First-principles data

| compound | symmetry | method | result |
|---|---|---|---|
| wurtzite AlN | P6_3mc, hexagonal | LDA | unit cell volume (4 atoms) 41.09 Å³ |
| NbV2Mn3 | P4/mmm | r2SCAN | volume of the conventional unit cell (Z = 1) 84.66 Å³ |
| PbSrO3 | I4/mcm, tetragonal | HSE12s | cell volume V (Z = 4) 286.3 Å³ |
| Ga5Y4Ge | C2/m, monoclinic | PET-MAD-S 1.6 (machine-learned potential) | unit cell volume (20 atoms) 429.9 Å³ |
| MgCd3Po4 | P-43m | PET-MAD-S 1.6+D3(BJ) (machine-learned potential) | unit cell volume 296.1 Å³; number of formula units Z 1 |
| Sr6GeN2 | C2/m, monoclinic | PBEsol | cell volume V 550.7 Å³; number of formula units Z 2 |
| IrY4Ge3 | Pmm2, orthorhombic | r2SCAN | cell volume (Z = 1) 180.5 Å³ |
| wurtzite AlP | P63mc | r2SCAN | unit cell volume 82.28 Å³; number of formula units Z 2 |
| Li2RbF3 | I4/mmm, tetragonal | r2SCAN | cell volume V (12 atoms) 145.5 Å³ |
| SnGa2CdAs4 | I-42m, tetragonal | HSE06 | cell volume V (Z = 2) 408.9 Å³ |
| PtZrSi | Pnma, orthorhombic | PET-OMat-S+D3(BJ) (machine-learned potential) | unit cell volume (12 atoms) 192.0 Å³ |
| PbGa4 | P4/nbm | MACE-MPA-0 (machine-learned potential) | unit cell volume 228.0 Å³; number of formula units Z 2; volume per atom 22.80 Å³ |